DFT results

cubic BN, ε_[110] = +2.4%, uniaxial by PET-OMat-S (machine-learned potential) => energy relative to the unstrained cell 8.088 meV/atom, uniaxial stress, positive in tension 18.48 GPa
wurtzite BP, (0001)-plane biaxial strain: +1% by GFN1-xTB (tight binding) => energy relative to the unstrained cell 3.119 meV/atom, mean in-plane stress, positive in tension 4.100 GPa
CdCuO2 [No. 160], ε_[0001] = -0.5%, uniaxial by MACE-MPA-0 (machine-learned potential) => energy relative to the unstrained cell 0.138 meV/atom, uniaxial stress, positive in tension -0.630 GPa
InAlN2 [No. 156], (0001)-plane biaxial strain: -0.75% by SevenNet-0 (machine-learned potential) => energy relative to the unstrained cell 1.549 meV/atom, mean in-plane stress, positive in tension -2.519 GPa
YGaN2 [No. 156], (11-20)-plane biaxial strain: -0.75% by LDA => energy relative to the unstrained cell 1.015 meV/atom, mean in-plane stress, positive in tension -1.432 GPa
LiAlSi [F-43m], +2% biaxial strain in the (110) plane, other dimensions held by PBEsol => energy relative to the unstrained cell 6.742 meV/atom, mean in-plane stress, positive in tension 3.042 GPa
matlockite-type CaFCl, (001)-plane biaxial strain: +3% by r2SCAN => energy relative to the unstrained cell 6.912 meV/atom, mean in-plane stress, positive in tension 2.232 GPa
gamma-ZrH [P42/mmc], +2.25% shear strain between [001] and [100] by PET-OMat-S (machine-learned potential) => energy relative to the unstrained cell 0.974 meV/atom, shear stress 1.004 GPa
Cs2SnICl5 [I4mm], +3% biaxial strain in the (100) plane by PET-MAD-S 1.6 (machine-learned potential) => energy relative to the unstrained cell 3.916 meV/atom, mean in-plane stress, positive in tension 0.584 GPa
B3N2As [No. 119], ε_[100] = -3%, uniaxial by PET-MAD-S 1.6+D3(BJ) (machine-learned potential) => energy relative to the unstrained cell 8.995 meV/atom, uniaxial stress, positive in tension -11.81 GPa
ScCo3P2 [No. 191], sheared by +3.6% between the [1-100] and [0001] axes by PET-OMat-S (machine-learned potential) => energy relative to the unstrained cell 3.826 meV/atom, shear stress 2.662 GPa
AlBAs2 [No. 24], uniaxially strained by -3% along [001], zero transverse strain by MACE-MPA-0 (machine-learned potential) => energy relative to the unstrained cell 5.361 meV/atom, uniaxial stress, positive in tension -3.121 GPa
AlBNP [No. 156], uniaxially strained by -1.5% along [1-100], zero transverse strain by PET-MAD-S 1.6+D3(BJ) (machine-learned potential) => energy relative to the unstrained cell 3.008 meV/atom, uniaxial stress, positive in tension -5.686 GPa
4H-Ag, (0001)-plane biaxial strain: -4.5% by PET-OMat-S (machine-learned potential) => energy relative to the unstrained cell 42.06 meV/atom, mean in-plane stress, positive in tension -9.687 GPa
rock salt SrS, ε_[001] = -1%, uniaxial by MACE-MPA-0 (machine-learned potential) => energy relative to the unstrained cell 0.904 meV/atom, uniaxial stress, positive in tension -1.067 GPa
B2NAs [P-4m2], -1% biaxial strain in the (001) plane by LDA => energy relative to the unstrained cell 2.746 meV/atom, mean in-plane stress, positive in tension -4.836 GPa